Simulation summary

Calculations on CoPt3O6 (Cmmm) with r2SCANh (remark: not the ground state) yield a volume of the unit cell of 220.6 Å³ and a number of formula units Z of 2.

With PET-MAD-S 1.6 (machine-learned potential), we obtain for trigonal CsScCdBr6 (P312) a volume of the conventional unit cell of 348.7 Å³ and a number of formula units Z of 1.

With DFT-PBEsol, we obtain for FeMo4S8 (P3m1) a unit cell volume (Z = 1) of 218.0 Å³ and a volume per atom of 16.77 Å³.

With DFT-PBE, we obtain for GeTi3O8 (Cmmm) a cell volume V (Z = 2) of 251.1 Å³.

Calculations on orthorhombic LiMg6Ga (Amm2) with DFT-r2SCAN yield a volume of the unit cell of 333.6 Å³ and a number of atoms in the cell of 16.

With DFT-PBE, we obtain for CsCl-type RbI a unit cell volume of 90.45 Å³ and a number of formula units Z of 1.

With r2SCAN+rVV10, we obtain for triclinic Al(OH)F2·H2O (P-1) a cell volume of 134.6 Å³, a number of formula units Z of 2 and a volume per atom of 8.410 Å³.

With DFT-r2SCAN, we obtain for triclinic La2PO2 (P-1) a unit cell volume (Z = 2) of 218.2 Å³ and a volume per atom of 21.82 Å³.